At the GLLB-SC level, beryllium monoxide in P4_2/mnm, #136 (under uniaxial strain of -0.5% in the [001] direction) shows a theoretical VBM–CBM gap of 10.96 eV. When unstrained BeO (adamantine) is measured, the band gap is 10.5 eV (300 K). At the HSE level, CsIF4 in I4/mcm, #140 shows a theoretical VBM–CBM gap of 4.66 eV. According to r²SCAN, Cu2ZnGeTe4 in I-4, #82 (under uniaxial strain of +1% in the [001] direction) (remark: doubtful: the gap is so narrow that the bands may be crossed or inverted) has a theoretical VBM–CBM gap of 0.05 eV. At the HSE level, Rb2TiSeS2 in P-1, #2 shows a theoretical VBM–CBM gap of 2.35 eV. According to HSE, BaGa2Te4 in I422, #97 has a theoretical VBM–CBM gap of 1.13 eV. According to HSE, Y6BiAs5 in C2/m, #12 has a theoretical VBM–CBM gap of 0.00 eV. At the r²SCAN level, titanium triselenide in Cmcm, #63 shows a theoretical VBM–CBM gap of 0.00 eV. According to revTPSS, Zr2TiGeO8 in Imm2, #44 has a theoretical VBM–CBM gap of 2.30 eV.